Calculated properties

(310)-oriented cubic La$_3$ThN$_4$ surface in #221 / DFT-PBE / surface energy: 0.82 J/m2
SrIr2Al4 in I4/mcm, (100) surface / DFT (r2SCAN) / surface energy: 1.42 J/m2
(10$\bar{1}$)-oriented monoclinic La$_2$C$_2$Te surface in #12 / r2SCAN+rVV10 / surface energy: 0.74 J/m2
(100)-oriented C54-TiSi$_2$ surface, t$_{film}$ = 4.8 Å / DFT-PBE / surface energy: 1.94 J/m2
(110)-oriented Al surface, t$_{film}$ = 11.4 Å / EAM (force field) / surface energy: 1.04 J/m2; vs measured: Al (fcc, Fm-3m): mean surface energy = 1.1 J/m²
(01$\bar{1}$2)-oriented CdI2-type GeI$_2$ surface in #164 / r2SCAN+D4 / surface energy: 0.16 J/m2
alpha-quartz SiO2 in P3221, (0001) surface, 9.1 Å film / r2SCAN+D3(BJ) (remark: doubtful: it includes the strain energy of another functional's geometry) / surface energy: 2.65 J/m2; vs measured: SiO2 (quartz, P3121): mean surface energy = 0.78 J/m² (powder)
(021)-oriented orthorhombic Th$_2$Al$_2$C$_3$ surface in #58 / r2SCAN+rVV10 / surface energy: 1.76 J/m2